## CrPd₉Au₂ in I4/mmm, #139, I4/mmm-type order, 67% pairs of dissimilar atoms
PBEsol results
remark: doubtful
net moment: 0.27 μB per atom

## Mg₂CoTa₂O₈ in C2/c, #15, temperature: 600 K
r²SCAN+U results
lattice thermal conductivity: 2.8 W/(m K)
isotopically pure lattice thermal conductivity: 2.8 W/(m K)
lattice thermal conductivity in 100 nm grains: 2.4 W/(m K)
lattice thermal diffusivity: 0.82 mm²/s
isochoric heat capacity: 3.43 MJ/(m³ K)
heat capacity weighted anharmonic linewidth percent of frequency: 3.9

## NaTaOCl₄ in C2, #5
r²SCAN+rVV10 results
field gradient Vzz (Na): -0.188 ×10²¹ V/m²
field gradient's asymmetry (Na): 0.98
quadrupole coupling size (Na): 0.472 MHz
highest NQR line (Na): 0.271 MHz
field gradient Vzz (Ta): -58.8 ×10²¹ V/m²
field gradient's asymmetry (Ta): 0.08

## film of P6₃/mmc Ti₂AlN(0001) on I4̄ BPO₄(100)
r²SCAN+rVV10 with HSE06 band edges results
remark: this method failed a lab check: a barrier's change between two metals on one substrate
electron barrier: 3.51 eV
hole barrier: 6.13 eV

## BiPaV₂O₈ in I4̄m2, #119
r²SCAN results
resistivity times mean free path along worst axis: 436 ×10⁻¹⁶ Ω m²
spin polarisation of current: 100 %

## Hg₂ZnSe₃ in Cc, #9, Co interstitial
the study of a defect (r²SCAN+rVV10, against HSE06's band edges) results
defect's formation energy in mid-gap, under the growth that favours it: 0.61 eV
interstitial's formation energy in mid-gap, from its element: 0.48 eV

## C₈H₁₂Br₂O₄ in P2₁/c, #14
r²SCAN+rVV10 results
distance to the next valence band: 0.00 eV

## LaRh₂Al₅ in Immm, #71
r²SCAN results
unscreened plasma energy of free electrons: 4.89 eV
least unscreened plasma energy over polarisations: 3.73 eV
lowest plasmon: 14.91 eV
plasmonic quality −ε1/ε2 at 633 nm: 0.24
sunlight absorbed by an opaque piece: 39 %
daylight through a 10 nm film: 30 %

## PbAl₂S₄ in Cccm, #66, electron carriers
r²SCAN + SOC results
highest power factor over relaxation time (300 K): 6.4 ×10¹⁰ W/(m K² s)
highest power factor over relaxation time (600 K): 14 ×10¹⁰ W/(m K² s)
highest power factor over relaxation time (900 K): 20 ×10¹⁰ W/(m K² s)

## monolayer ZrSe2 on TaN(100)
r²SCAN+rVV10 results
unrelaxed work of separation: 1.644 J/m²
spacing: 2.661 Å
work function of the contact: 3.151 eV
change of vacuum level on adding the sheet: 1.836 eV

## P2₁ HfZrO₄(001) [ferroelectric hafnia (100)] on I4̄ ZnGa₂S₄(100), fit 2
r²SCAN+rVV10 results
work of separation: 1.36 J/m²
shortest distance across: 1.84 Å
interface dipole: -0.899 eV

## SbNO in Cc, #9
HSE06 results
volume: 20.8 Å³ per atom

## Ca₅Sn₂As₆ in Pbam, #55, Sb substitutional on Sn
r²SCAN+rVV10 with HSE06 band edges results
emission width at 300 K (hole capture at charge 0): 0.26 eV

## SrCuSeF in P4/nmm, #129, electron carriers
HSE06 + SOC results
Seebeck coefficient at 300 K (doping 1e+18 per cm³): -332 μV/K
Seebeck coefficient at 300 K (doping 1e+19 per cm³): -152 μV/K
Seebeck coefficient at 300 K (doping 1e+20 per cm³): -42 μV/K

## MgZnSe2 in P-4m2
r²SCAN results
powder d: 7.73 pm/V
largest d with pump and harmonic polarised alike: 10.6 pm/V
Miller ratio: 0.104 pm/V

## TaW in Imma, #74
r²SCAN results
plasma energy: 6.6 eV
root mean square Fermi speed: 0.66 ×10⁶ m/s
coupling weighted logarithmic mean phonon energy: 16 meV
coupling weighted root mean square phonon energy: 18 meV
lambda times mean square phonon energy: 120 meV²
phonon energy below which half of lambda lies: 18 meV

## ZrNbVN₃ in P3̄m1, #164
PBEsol results
energy of formation: -1.39 eV per atom

## CaAu₂Al₄Si in P4/nmm, #129
r²SCAN results
volume: 18.8 Å³ per atom

## hafnium dioxide (HfO₂) in C2/m, #12, (100) face
r²SCAN results
surface energy: 1.17 J/m²

## CaAgSb in Pnma, #62
MVS results
median energy of the optical transitions: 3.339 eV

## C20H13Br2P in P-1
r²SCAN+rVV10 results
mean Bader charge (C): -0.12 e
mean Bader charge (H): 0.06 e
mean Bader charge (P): 1.71 e
mean Bader charge (Br): -0.09 e

## AuPS₄ in P1̄, #2, (011̄) face
r²SCAN+rVV10 results
surface energy: 0.12 J/m²

## Zn₃CdO₂SeS in P1, #1
r²SCAN results
density: 5.537 g/cm³
mean distance to the nearest neighbour: 2.111 Å
lattice constant a: 5.108 Å
lattice constant b: 5.214 Å
lattice constant c: 6.156 Å
mean distance from S to its 4 nearest neighbours: 2.400 Å

## Pmn2₁ Cu₂HgSiSe₄(010) on I4/mmm Ba₂ZrO₄(001)
r²SCAN+rVV10 results
work of separation: 0.562 J/m²
shortest distance across: 1.85 Å
interface dipole: 1.92 eV